Simulation summary

Ba2MgS3 (P-3m1, no. 164)
functional: r²SCAN0+SOC
volume of the conventional unit cell (6 atoms): 163.2 Å³

CuAu-ordered InGaSb2
functional: MACE-MPA-0 (machine-learned potential)
unit cell volume: 131.4 Å³
number of atoms in the cell: 4
volume per atom: 32.86 Å³